{"compound": "Ti4C2ON", "space_group": "P2/m, #10", "method": "r²SCAN", "width of the energy range where the principal components of Re ε differ in sign [eV]": 0.00, "mean ε2 over 800–2500 nm (interband only, no Drude term)": 16}
{"compound": "Sc6FeS2", "space_group": "P-62m, #189", "method": "r²SCAN", "width of the energy range where the principal components of Re ε differ in sign [eV]": 0.00, "mean ε2 over 800–2500 nm (interband only, no Drude term)": 33}
{"compound": "La2Ni3RuSn4", "space_group": "P-4m2", "method": "r²SCAN", "width of the energy range where the principal components of Re ε differ in sign [eV]": 0.00, "mean ε2 over 800–2500 nm (interband only, no Drude term)": 33}
{"compound": "Au4GaSnSb2", "space_group": "I4/mmm, #139", "method": "r²SCAN", "width of the energy range where the principal components of Re ε differ in sign [eV]": 0.00, "mean ε2 over 800–2500 nm (interband only, no Drude term)": 45}
{"compound": "YScRh2", "space_group": "P4/mmm, #123", "method": "r²SCAN", "width of the energy range where the principal components of Re ε differ in sign [eV]": 0.00, "mean ε2 over 800–2500 nm (interband only, no Drude term)": 36}
{"compound": "CaLaS2", "space_group": "P4/mmm", "method": "r²SCAN", "width of the energy range where the principal components of Re ε differ in sign [eV]": 0.00, "mean ε2 over 800–2500 nm (interband only, no Drude term)": 0.44}
{"compound": "URh6In", "space_group": "P4/mmm", "method": "r²SCAN", "width of the energy range where the principal components of Re ε differ in sign [eV]": 0.00, "mean ε2 over 800–2500 nm (interband only, no Drude term)": 59}
{"compound": "CaPdAl", "space_group": "Pnma", "method": "r²SCAN", "width of the energy range where the principal components of Re ε differ in sign [eV]": 0.00, "mean ε2 over 800–2500 nm (interband only, no Drude term)": 38}
{"compound": "Ca3ZrZn4", "space_group": "P4/mmm, #123", "method": "r²SCAN", "width of the energy range where the principal components of Re ε differ in sign [eV]": 0.00, "mean ε2 over 800–2500 nm (interband only, no Drude term)": 33}
{"compound": "LaMg3Pd", "space_group": "P2_1/m, #11", "method": "r²SCAN", "width of the energy range where the principal components of Re ε differ in sign [eV]": 0.00, "mean ε2 over 800–2500 nm (interband only, no Drude term)": 49}
{"compound": "La2Pt4Zn3Ge", "space_group": "P-4m2, #115", "method": "r²SCAN", "width of the energy range where the principal components of Re ε differ in sign [eV]": 0.00, "mean ε2 over 800–2500 nm (interband only, no Drude term)": 34}
{"compound": "Sc5HfGa6", "space_group": "Immm", "method": "r²SCAN", "width of the energy range where the principal components of Re ε differ in sign [eV]": 0.00, "mean ε2 over 800–2500 nm (interband only, no Drude term)": 31}
{"compound": "Hf2PdSb3", "space_group": "P-4m2", "method": "r²SCAN", "width of the energy range where the principal components of Re ε differ in sign [eV]": 0.02, "mean ε2 over 800–2500 nm (interband only, no Drude term)": 27}
{"compound": "Ca2Au3Si", "space_group": "Pmm2, #25", "method": "r²SCAN", "width of the energy range where the principal components of Re ε differ in sign [eV]": 0.00, "mean ε2 over 800–2500 nm (interband only, no Drude term)": 20}
{"compound": "LaAu3Si", "space_group": "I4mm", "method": "r²SCAN", "width of the energy range where the principal components of Re ε differ in sign [eV]": 0.00, "mean ε2 over 800–2500 nm (interband only, no Drude term)": 31}
{"compound": "SrLa4Y3Te8", "space_group": "R-3m, #166", "method": "r²SCAN+rVV10", "width of the energy range where the principal components of Re ε differ in sign [eV]": 0.00, "mean ε2 over 800–2500 nm (interband only, no Drude term)": 3.4}
{"compound": "AgCoTe4", "space_group": "C2/m, #12", "method": "r²SCAN+rVV10", "width of the energy range where the principal components of Re ε differ in sign [eV]": 0.00, "mean ε2 over 800–2500 nm (interband only, no Drude term)": 34}
{"compound": "Ca2PdPt4Ga3", "space_group": "P-4m2, #115", "method": "r²SCAN", "width of the energy range where the principal components of Re ε differ in sign [eV]": 0.00, "mean ε2 over 800–2500 nm (interband only, no Drude term)": 44}
{"compound": "Y4PdAl3", "space_group": "P4/mmm, #123", "method": "r²SCAN", "width of the energy range where the principal components of Re ε differ in sign [eV]": 0.00, "mean ε2 over 800–2500 nm (interband only, no Drude term)": 31}
{"compound": "NiRh5In6", "space_group": "P2/m, #10", "method": "r²SCAN", "width of the energy range where the principal components of Re ε differ in sign [eV]": 0.00, "mean ε2 over 800–2500 nm (interband only, no Drude term)": 19}
{"compound": "BaCaAg2Au2", "space_group": "P-3m1, #164", "method": "r²SCAN", "width of the energy range where the principal components of Re ε differ in sign [eV]": 0.00, "mean ε2 over 800–2500 nm (interband only, no Drude term)": 23}
{"compound": "ScHfAg6", "space_group": "Pmm2, #25", "method": "r²SCAN", "width of the energy range where the principal components of Re ε differ in sign [eV]": 0.00, "mean ε2 over 800–2500 nm (interband only, no Drude term)": 30}
{"compound": "Sr6Zn5In", "space_group": "Cmmm, #65", "method": "r²SCAN", "width of the energy range where the principal components of Re ε differ in sign [eV]": 0.00, "mean ε2 over 800–2500 nm (interband only, no Drude term)": 28}
{"compound": "YPdGa", "space_group": "P-62m, #189", "method": "r²SCAN", "width of the energy range where the principal components of Re ε differ in sign [eV]": 0.00, "mean ε2 over 800–2500 nm (interband only, no Drude term)": 28}
{"compound": "La3Ir2PtZn3", "space_group": "P-62m, #189", "method": "r²SCAN", "width of the energy range where the principal components of Re ε differ in sign [eV]": 0.00, "mean ε2 over 800–2500 nm (interband only, no Drude term)": 44}
{"compound": "Mg3NiIn", "space_group": "Pmma", "method": "r²SCAN", "width of the energy range where the principal components of Re ε differ in sign [eV]": 0.00, "mean ε2 over 800–2500 nm (interband only, no Drude term)": 55}
{"compound": "Ca2Ir3Al9", "space_group": "Cmcm, #63", "method": "r²SCAN", "width of the energy range where the principal components of Re ε differ in sign [eV]": 0.00, "mean ε2 over 800–2500 nm (interband only, no Drude term)": 30}
{"compound": "Mg6In5Ga", "space_group": "C2/m", "method": "r²SCAN", "width of the energy range where the principal components of Re ε differ in sign [eV]": 0.00, "mean ε2 over 800–2500 nm (interband only, no Drude term)": 39}
{"compound": "Hf4Ni3Rh", "space_group": "Pmm2, #25", "method": "r²SCAN", "width of the energy range where the principal components of Re ε differ in sign [eV]": 0.00, "mean ε2 over 800–2500 nm (interband only, no Drude term)": 44}
{"compound": "Ti5P2", "space_group": "C2/c, #15", "method": "r²SCAN", "width of the energy range where the principal components of Re ε differ in sign [eV]": 0.00, "mean ε2 over 800–2500 nm (interband only, no Drude term)": 41}
{"compound": "BaPd6Si4", "space_group": "P-6m2, #187", "method": "r²SCAN", "width of the energy range where the principal components of Re ε differ in sign [eV]": 0.00, "mean ε2 over 800–2500 nm (interband only, no Drude term)": 41}
{"compound": "Ta5Mn", "space_group": "P4/mmm, #123", "method": "r²SCAN", "width of the energy range where the principal components of Re ε differ in sign [eV]": 0.00, "mean ε2 over 800–2500 nm (interband only, no Drude term)": 32}